tetragonal Co6PdGaN2 in #123
functional: MACE-MPA-0 (machine-learned potential)
unit cell volume: 104.7 Å³
number of formula units Z: 1

tetragonal Ag2PbGeSe4 in #82
functional: PET-MAD-S 1.6 (machine-learned potential)
cell volume V: 462.5 Å³
number of atoms in the cell: 16
volume per atom: 28.91 Å³

monoclinic C16H10N4 in #5
functional: r2SCAN+rVV10
unit cell volume (60 atoms): 555.0 Å³

monoclinic Sc3IrC4 in #12
functional: r²SCAN
unit cell volume: 371.5 Å³
number of atoms in the cell: 32

Eu3PbO in Pm-3m
functional: r²SCAN
volume of the unit cell: 127.4 Å³
number of formula units Z: 1
volume per atom: 25.48 Å³

orthorhombic GeSiO4 in #20
functional: SevenNet-0+D3(BJ) (machine-learned potential)
cell volume (24 atoms): 338.8 Å³
volume per atom: 14.12 Å³

monoclinic Cu6Sn5 in #15
functional: r2SCAN+rVV10
unit cell volume: 765.6 Å³
number of atoms in the cell: 44
volume per atom: 17.40 Å³

SrCa5Sn3 in P3m1
functional: PBE
cell volume: 336.0 Å³
number of formula units Z: 1

CdPbF6 in R-3
functional: r²SCAN
unit cell volume (hexagonal axes): 374.5 Å³
number of atoms in the cell: 24

rhombohedral RuIrF6 in #148
functional: r²SCAN
unit cell volume (hexagonal axes): 292.3 Å³
number of atoms in the cell: 24

Ir3Bi2S2 in C2/m
functional: r²SCAN
conventional cell volume (Z = 4): 587.2 Å³

rhombohedral H4GeNBr3 in #146
functional: r2SCAN+D3(BJ)
unit cell volume (hexagonal axes, Z = 3): 539.9 Å³
volume per atom: 20.00 Å³